First-principles data

| compound | symmetry | system | functional | remark | result |
|---|---|---|---|---|---|
| HfCuAs2 | P4/nmm | - | r2SCAN | - | g(E_F) 0.36 per eV per atom |
| GeSc2Zn16 | R3m, #160 | - | r2SCAN | - | wavelength at the reflectance minimum 550 nm; R_min at the reflectivity dip 59 % |
| CeErTe3 | Cmcm, #63 | - | r2SCAN+rVV10 | - | minimum Er–Te interatomic distance 2.95 Å; minimum Ce–Te interatomic distance 3.16 Å |
| Mn15O20Br6 | Fm-3m | at 300 K | r2SCAN+U | These force constants put the top of the spectrum at 667 cm⁻¹, where frozen waves give 708, so the fit is doubtful | cubic-to-harmonic force ratio in percent at classical thermal displacements 15; percentage contribution of four-phonon processes to the scattering of heat-carrying phonons 5; coherence contribution to lattice thermal conductivity in percent 7 |
| Se in place of Ge or Si at the interface of Ge on Si(110) | - | 1.59×10¹⁴ per cm² | r2SCAN | - | interface segregation energy E_seg with respect to bulk Si -0.08 eV; interface segregation energy E_seg with respect to bulk Ge 0.04 eV; solute energy difference (germanium interior minus silicon interior) -0.12 eV |
| Au11GaSr | C2/m, #12 | - | r2SCAN | - | stiffness matrix element C11 147 GPa; stiffness matrix element C12 95.8 GPa; stiffness matrix element C13 101 GPa; stiffness matrix element C22 161 GPa; stiffness matrix element C23 120 GPa; stiffness matrix element C33 124 GPa |
| AgCsPaSe4 | P2_1/m, #11 | - | r2SCAN+rVV10 | - | Ag 4d contribution to N(E_F) in states per eV per Ag atom 0.022; Pa 6d contribution to N(E_F) in states per eV per Pa atom 0.035; Pa 5f contribution to N(E_F) in states per eV per Pa atom 0.44; Se 4p contribution to N(E_F) in states per eV per Se atom 0.077 |
| LiBiSn2Se4 | P2/m | - | r2SCAN+rVV10 | - | heat of formation -0.61 eV per atom |
| AgHgTe2Tl | Pmc2_1, #26 | - | r2SCAN+rVV10 | - | net magnetization 0.00 Bohr magnetons per atom |
| Bi2NiZr4 | I4/mcm, #140 | - | r2SCAN | - | average interband contribution to Im(ε) in the 800–2500 nm range 37 |
| La2Ru3Zn | R-3m, #166 | - | r2SCAN + spin-orbit coupling | - | m_L(La) with spins along the a direction -0.001 Bohr magnetons |
| BiO6PdSb | P312, #149 | n-type carriers | r2SCAN + spin-orbit coupling | The undoped crystal's own electrons and holes change the coefficient by 10 μV/K or more up to 10¹⁸ per cm³ at 900 K, and the second set's often at heavier doping and lower temperature too. Those values hang on the gap, and on giving electrons and holes the same relaxation time. r2SCAN usually makes a gap too narrow. HSE06 gives these bands a gap of 1.62 eV | (PF/τ)_max (300 K, abs(S) ≥ 100 μV/K) 3.0 ×10¹⁰ W/(m K² s); (PF/τ)_max (600 K, abs(S) ≥ 100 μV/K) 9.1 ×10¹⁰ W/(m K² s) |
| calcium ferrite-type CaAl2O4 | Pnma | (001) surface, ending in O over CaO, from the bulk band edges | HSE06 | - | valence band maximum below the vacuum level 7.65 eV |
| interface between MoIr3 and diamond(111) | - | - | r2SCAN | - | specific interface energy γ_i 4.12 J/m^2 |
| BaCoF4 | I4/mcm, #140 | - | r2SCAN+U | - | electron DOS effective mass 2.1 m0; effective conduction band density of states (300 K) 7.9e+19 per cm³; energy of the next same-spin conduction band above the lowest conduction band 0.03 eV; spin splitting between the conduction band edges 0.78 eV; hole mass 12 m0; valence band DOS mass 7.2 m0 |
| Co3S4Ta | P-43m, #215 | - | r2SCAN | not the ground state; doubtful: the cells may be in different spin or electronic states, so their differences needn't come from the stated change | lowest q = 0 optical phonon frequency ν_opt (minus sign if imaginary) -695.2 cm-1 |
| MnPtTe4 | C2/m, #12 | - | r2SCAN+rVV10 | - | largest spin magnetic moment in an atom-centered sphere 3.76 Bohr magnetons |
| Al4Se7Sn | Pc, #7 | Se-on-Al antisite defect, site 2a at 0 0.06 0 | r2SCAN+rVV10 with HSE06 band edges | - | ZPL position for electron capture by a center of charge 0 1.77 eV; d_FC (electron capture, initial charge state 0) 0.44 eV; mean phonon energy E_ph for capture of an electron by the 0 charge state 34 meV; classical nonradiative multiphonon (NMP) barrier for electron capture in charge state 0 1.02 eV; free-to-bound emission peak (radiative electron capture, initial q = 0) 1.33 eV; emission linewidth at 300 K for electron capture by the 0 charge state 0.38 eV |
| Cl6LaLi2Na | R3, #146 | - | r2SCAN | - | minimum Li–Cl interatomic distance 2.50 Å; minimum Na–Cl interatomic distance 2.77 Å; minimum La–Cl interatomic distance 2.79 Å |
| In3O4 | P2_1/c, #14 | - | r2SCAN | - | crystallographic density D_x 6.56 g/cc; signed distance to the hull of all other phases (positive above) 79 meV/atom; crystal binding energy relative to isolated atoms 4.34 eV per atom |
| Ba2TeS | P63/mmc | at 300 K | r2SCAN+rVV10 | - | lattice thermal conductivity along the a axis within a single 100 nm grain 1.8 W m-1 K-1; κ_L ∥ b (within one 100 nm grain) 1.8 W m-1 K-1; single-grain lattice thermal conductivity κ_l (c axis, 100 nm grain) 1.9 W m-1 K-1 |
| disilicon dinitride oxide | Cmc2_1, #36 | N vacancy defect | HSE06 | v_N(+3) can rearrange into a lower defect; v_N can rearrange into a lower defect; shallow levels aren't counted | upper limit of the stable charge-state range 3 e |
| GeNi5Te2 | I4/mmm, #139 | - | r2SCAN+rVV10 | - | exfoliation energy normalised by in-plane area 29.6 meV Å⁻²; exfoliation energy per atom 49 meV/atom; monolayer DOS at E_F 0.52 per eV per atom; single-layer work function Φ 4.22 eV; monolayer thickness excluding van der Waals radii 6.74 Å |
| Ni2FeO2(BO3) | Pbam | (001) surface | r2SCAN+U | - | surface energy per unit area 1.22 J/m^2 |
| BaNb2O4 | Pbcm, #57 | substitutional F on the O site, site 4d at 0.49 0.85 0.25, in the growth that favours it most | r2SCAN with HSE06 band edges | - | E_form at the VBM (q = -1) 1.97 eV |
| BaCs3F9Ni2 | P-3m1, #164 | - | HSE06 | - | calculated minimum direct band gap 6.44 eV |
| AgPd3Zn | C2/m, #12 | - | PBEsol | - | density of states N(E) averaged over approximately E_F ± 0.4 eV 0.490 states/eV per atom |
| GeO4V | I4_1md, #109 | (310) surface, terminated by 2 O, with 2 O, GeV and 2 O beneath, from the bulk band edges | r2SCAN+U | - | E_vac − E_CBM 5.65 eV |
| copper ferrite | P4_122, #91 | - | r2SCAN+U | - | mean Bader effective charge Q_B of Cu 1.23 e; mean Bader effective charge Q_B of Fe 1.87 e; mean Bader effective charge Q_B of O -1.24 e |
| Ba2NF | R-3m | +2.4% biaxial strain in the (0001) plane, other dimensions held | HSE06 | - | calculated minimum vertical band gap 1.912 eV |
| AlCdSbTe | R3m, #160 | - | AMSET without the carriers' screening of phonons (r2SCAN's bands fitted to HSE06's, with spin-orbit coupling) | - | Seebeck coefficient calculated with AMSET at 600 K and an electron concentration of 10¹⁹ cm⁻³ -164 uV/K; electron POP scattering rate at 600 K (undoped crystal) 29.1 per ps; relative contribution of polar optical phonons to electron scattering in the pure crystal at 600 K 91 %; electrical conductivity at an electron concentration of 10¹⁹ cm⁻³ and 600 K (AMSET) 352 S/cm |
| Na2NpS4Tl | P2/m, #10 | Np-237 Moessbauer spectrometry | r2SCAN | - | Np Mössbauer shift δ (w.r.t. NpAl2) -11 mm/s |